When monoclinic Ga₄CaO₇ in C2/c, No. 15 is calculated with GGA-PBEsol, the unit cell volume (Z = 4) is 650.5 Å³ and the volume per atom is 13.55 Å³.

When hexagonal Al₃O₆B in P6₃/m, No. 176 is calculated with HSE, the unit cell volume (20 atoms) is 180.4 Å³.